At the r2SCAN level, SrNiAlSi2 in No. 119 shows a volume per atom of 17.6 Å³ per atom.
At the HSE06 level, a W–Sn defect pair (W(Hf)–Sn(Hf)) in monoclinic hafnium oxide in No. 14 (remark: another spin is within 0.1 eV) shows a spin magnetic moment in the -3 charge state of 3 μB.
According to r2SCAN, Y2UPuP4 in No. 10 has a NN U–P separation of 2.82 Å, a NN Y–P separation of 2.84 Å and a NN Pu–P separation of 2.86 Å.
According to r2SCAN, CsScMgF6 in No. 149 has a calculated energy band gap of 7.51 eV.
According to r²SCAN+rVV10, hexagonal K3P(10-10) grown on monoclinic As2Te3(100) has a separation work of 0.48 J/m², a shortest interatomic distance across the interface of 3.29 Å and an interface dipole Δ of -2.17 eV.
According to mTASK, AlBN2 in R3m (at 1.5 GPa) has a calculated direct band gap of 5.489 eV.
At the r2SCAN level, Zr4NiCu in No. 65 shows a zz component of the Ni electric-field-gradient tensor in its principal axis system of -0.58 ×10²¹ V/m², an EFG asymmetry (Ni) of 0.08, an unsigned quadrupole coupling constant (QCC) of Ni of 2.27 MHz, a highest Ni NQR frequency of 1.14 MHz, a zz component of the Cu electric-field-gradient tensor in its principal axis system of -3.65 ×10²¹ V/m² and an EFG asymmetry (Cu) of 0.11.
According to N12, an In atom occupying a Zn lattice site in Zn2CdTe3 in No. 36 (25% In) has a calculated largest energy gap near the Fermi level of 0.479 eV and a calculated ε(lowest unoccupied) − ε(highest occupied) of 0.000 eV.